According to r²SCAN+rVV10, the Zr-terminated strontium zirconate (101) (orthorhombic perovskite type)/rhodium (001) interface (remark: this method failed a lab check: a work of adhesion's change between two substrates) has a work of separation of 1.81 J/m², an adhesion work (no more than twice the surface energy of the metal) of 1.81 J/m² and a contact angle of 114 deg.
According to r2SCAN, tilasite (CaMg(AsO₄)F) has an ε∞ of 2.81, an ionic contribution to the dielectric constant of 7.51, a refraction index of 1.68, a refractive index anisotropy (Δn) of 0.036, a reflectivity below the band gap of 0.064 and an electronic polarizability αe of 8.73 Å³ per formula unit. Experiment gives CaMg(AsO4)F (C2/c) a refractive index of 1.66 (tilasite, single crystal, at 589 nm, single listed index).
At the r2SCAN level, BaPdZn [P6₃/mmc] shows an elastic stiffness C11 of 78.1 GPa, an elastic stiffness C12 of 50.6 GPa, an elastic stiffness C13 of 32.2 GPa, an elastic stiffness C33 of 56.3 GPa and an elastic stiffness C44 of 21.5 GPa.
At the r2SCAN level, Ca₄Hf₄O₁₁ [Pm] (temperature: 600 K) shows a lattice thermal conductivity along the a axis within a single 100 nm grain of 1.9 W m-1 K-1, a b-axis lattice thermal conductivity of a single 100 nm grain of 1.6 W m-1 K-1 and a single-grain lattice thermal conductivity κl (c axis, 100 nm grain) of 1.8 W m-1 K-1.
At the r2SCAN level, Ge₇SSe₅Te [R3m] shows an effective mass of electrons of 0.25 m_e.
According to HSE06, CaZnN [P4₂/mmc] has a lowest zone-center optical phonon frequency (negative if imaginary) of 83.36 cm⁻¹.
At the r2SCAN level, K5RhO4F2 [Amm2] shows an effective mass of electrons of 10.00 m_e.
At the HSE06 + spin-orbit coupling level, holes in ZnPd₂PtO₆ [Cmmm] shows a thermoelectric power at 300 K and a carrier density of 1e+18 cm⁻³ of 146 μV/K, a thermoelectric power at 300 K and a carrier density of 1e+19 cm⁻³ of 296 μV/K, a thermoelectric power at 300 K and a carrier density of 1e+20 cm⁻³ of 164 μV/K and a thermoelectric power at 300 K and a carrier density of 1e+21 cm⁻³ of 61 μV/K.
According to r²SCAN + spin-orbit coupling, electrons in KNaNdTaO₅ [P4/nmm] has a thermoelectric power at 300 K and a carrier density of 1e+18 cm⁻³ of -488 μV/K, a thermoelectric power at 300 K and a carrier density of 1e+19 cm⁻³ of -292 μV/K, a thermoelectric power at 300 K and a carrier density of 1e+20 cm⁻³ of -119 μV/K and a thermoelectric power at 300 K and a carrier density of 1e+21 cm⁻³ of -23 μV/K.
According to HSE06, Rb₂Gd₄Cu₄S₉(001) surface [C2/m] (RbCuS-terminated, with S beneath, from the bulk band edges) has a surface ionization potential of 4.46 eV.
At the DD-RSH-CAM level, Sn at the Ga position (Sn(Ga)) in gallium(III) sulfide [Imm2] (remark: further charges may be stable) shows a transition level ε(+/-) measured from the VBM of 1.88 eV and a transition level ε(+/-) measured down from the CBM of 1.27 eV.
At the HISS level, Mg2ZnCo2O5 [Imm2] shows an average volume per atom of 11.8 Å³/atom.
According to r²SCAN+U, brownmillerite-type Sr₂Fe₂O₅ [Ima2] (temperature: 300 K) has a lattice thermal conductivity along the a axis of 2.0 W m-1 K-1, a b-axis lattice thermal conductivity of 2.1 W m-1 K-1 and a c-axis lattice thermal conductivity of 2.4 W m-1 K-1.
According to HSE06 + spin-orbit coupling, holes in molybdenum(VI) oxide [Cmcm] has a thermoelectric power at 600 K and a carrier density of 1e+18 cm⁻³ of 732 μV/K, a thermoelectric power at 600 K and a carrier density of 1e+19 cm⁻³ of 534 μV/K, a thermoelectric power at 600 K and a carrier density of 1e+20 cm⁻³ of 336 μV/K and a thermoelectric power at 600 K and a carrier density of 1e+21 cm⁻³ of 140 μV/K.
At the r²SCAN+rVV10 level, a-B–C–N (37 at.% B, 39 at.% C and 24 at.% N, 2.550 g/cc) (remark: a learned potential made the glass) shows an E of 314.118 GPa, an average coordination number Z of 3.285, an average bond length of 1.501 Å, an energy of formation ΔEf of -0.155 eV atom⁻¹ and a pressure (p) of 4.000 GPa.
At the HSE06 level, ordered In₀.₅Ga₀.₅S [C2/c] shows a calculated direct gap Eg^dir of 1.32 eV and a calculated Eg^SOC of 0.94 eV.